First-principles data

| compound | space group | method | result |
|---|---|---|---|
| TaAs2S2 | R3m | DFT (PBEsol) | logarithmic average phonon frequency ω_log 13.2 meV; λL (clean limit) 80 nm; superconducting coherence length in the clean limit 56 nm; superconducting gap variation over the Fermi surface 129 %; λ⟨ω²⟩ 309 meV² |
| hexagonal AlHfPt2 | P6_3/mmc | DFT (PBEsol) | logarithmic average phonon frequency ω_log 15.4 meV; λ⟨ω²⟩ 131 meV² |
| tetragonal PdSr2LiH6 | P4/mmm | r2SCAN meta-GGA | logarithmic average phonon frequency ω_log 41.9 meV; clean-limit London penetration depth (r2SCAN) 81 nm; clean-limit coherence length (r2SCAN) 34 nm; relative width of the superconducting gap distribution on the Fermi surface (r2SCAN functional) 28 %; electron–phonon coupling constant times mean square phonon energy in r2SCAN 3771 meV² |
| hexagonal Sn2Sr | P6_3/mmc | DFT (PBEsol) | logarithmic average phonon frequency ω_log 4.5 meV; λL (clean limit) 90 nm; superconducting coherence length in the clean limit 870 nm; λ⟨ω²⟩ 38 meV² |
| cubic PtRa2 | Fd-3m | DFT (PBEsol) | logarithmic average phonon frequency ω_log 5.3 meV; λ⟨ω²⟩ 12 meV² |
| tetragonal Os2LaGe2 | I4/mmm | DFT (PBEsol) | logarithmic average phonon frequency ω_log 12.2 meV; λ⟨ω²⟩ 82 meV² |
| orthorhombic Cu2Ca | Imma | DFT (PBEsol) | logarithmic average phonon frequency ω_log 13.9 meV; λ⟨ω²⟩ 52 meV² |
| hexagonal NbS | P-6m2 | DFT (PBEsol) | logarithmic average phonon frequency ω_log 19.3 meV; λL (clean limit) 49 nm; superconducting coherence length in the clean limit 19 nm; superconducting gap variation over the Fermi surface 50 %; λ⟨ω²⟩ 715 meV² |
| γ-TiH | P42/mmc | r2SCAN meta-GGA | logarithmic average phonon frequency ω_log 21.8 meV; electron–phonon coupling constant times mean square phonon energy in r2SCAN 314 meV² |
| LaThBe4C4 | P4/mmm | DFT (PBEsol) | logarithmic average phonon frequency ω_log 22.8 meV; λL (clean limit) 76 nm; superconducting coherence length in the clean limit 76 nm; superconducting gap variation over the Fermi surface 52 %; λ⟨ω²⟩ 1133 meV² |
| cubic ZnMo3Ti4 | Im-3m | DFT (PBEsol) | logarithmic average phonon frequency ω_log 16.4 meV; λL (clean limit) 50 nm; superconducting coherence length in the clean limit 21 nm; superconducting gap variation over the Fermi surface 43 %; λ⟨ω²⟩ 379 meV² |
| TlSnS2 | P-3m1 | DFT (PBEsol) | logarithmic average phonon frequency ω_log 9.7 meV; λL (clean limit) 77 nm; superconducting coherence length in the clean limit 29 nm; superconducting gap variation over the Fermi surface 31 %; λ⟨ω²⟩ 216 meV² |
| rhombohedral Sn2LiP2 | R-3m | DFT (PBEsol) | logarithmic average phonon frequency ω_log 9.7 meV; λL (clean limit) 72 nm; superconducting coherence length in the clean limit 329 nm; superconducting gap variation over the Fermi surface 35 %; λ⟨ω²⟩ 141 meV² |
| trigonal PbInHg | P3m1 | DFT (PBEsol) | logarithmic average phonon frequency ω_log 3.2 meV; λL (clean limit) 38 nm; superconducting coherence length in the clean limit 144 nm; superconducting gap variation over the Fermi surface 25 %; λ⟨ω²⟩ 39 meV² |
| ScZr2Sn | P4/mmm | DFT (PBEsol) | logarithmic average phonon frequency ω_log 12.1 meV; λL (clean limit) 63 nm; superconducting coherence length in the clean limit 36 nm; superconducting gap variation over the Fermi surface 56 %; λ⟨ω²⟩ 191 meV² |
| Heusler AlCu2Sc | - | DFT (PBEsol) | logarithmic average phonon frequency ω_log 14.8 meV; λ⟨ω²⟩ 127 meV² |
| LiAlB4 | P6/mmm | r2SCAN meta-GGA | logarithmic average phonon frequency ω_log 62.2 meV; clean-limit London penetration depth (r2SCAN) 38 nm; clean-limit coherence length (r2SCAN) 55 nm; relative width of the superconducting gap distribution on the Fermi surface (r2SCAN functional) 131 %; electron–phonon coupling constant times mean square phonon energy in r2SCAN 3275 meV² |
| cubic Ru2MgSi | Fm-3m | DFT (PBEsol) | logarithmic average phonon frequency ω_log 18.0 meV; λL (clean limit) 32 nm; superconducting coherence length in the clean limit 1380 nm; λ⟨ω²⟩ 181 meV² |